DFT results

Formula & Symmetry & Functional & Reflectance (450 nm) [%] & Reflectance (550 nm) [%] & Reflectance (633 nm) [%] & Reflectance (650 nm) [%] \\
\hline
Pd2Zn5 & P4/mbm & r²SCAN & 50 & 54 & 68 & 70 \\
LaCu2InSn & P4/nmm & r²SCAN & 46 & 49 & 49 & 50 \\
Hf8Zr3 & R-3m & r²SCAN & 46 & 50 & 59 & 60 \\
Zr2FeAu & P4/mmm & r²SCAN & 46 & 48 & 48 & 48 \\
SrPd12Si6 & R-3m & r²SCAN & 46 & 51 & 51 & 52 \\
Ag2Ga6Al & P-6m2 & r²SCAN & 93 & 91 & 90 & 91 \\
SrCaAg3 & Cmcm & r²SCAN & 65 & 66 & 68 & 67 \\
Pd3Au8 & C2/m & r²SCAN & 51 & 56 & 60 & 61 \\
La2Pt7 & R-3m & r²SCAN & 56 & 60 & 62 & 62 \\
Ni5Ir & Cmmm & r²SCAN & 68 & 67 & 69 & 70 \\
Hf3Re2Tl & P4/mmm & r²SCAN & 55 & 53 & 50 & 50 \\
LaPtIn3 & I4mm & r²SCAN & 50 & 52 & 54 & 56 \\
Ag5SbO4 & C2/m & r²SCAN & 24 & 23 & 23 & 23 \\
Ta4Nb3Fe & P4/mmm & r²SCAN & 51 & 55 & 61 & 62 \\
ThSi & Pnma & r²SCAN & 49 & 57 & 57 & 58 \\
Ba3Cu2As4 & C2/m & r2SCAN+rVV10 & 38 & 42 & 40 & 39 \\